Simulation summary

SrCaCuO3 (space group C2/m), at 600 K
functional: DFT (r2SCAN)
frequency below which heat is carried in 100 nm grains (50%): 93 cm-1
frequency below which heat is carried in 100 nm grains (90%): 299 cm-1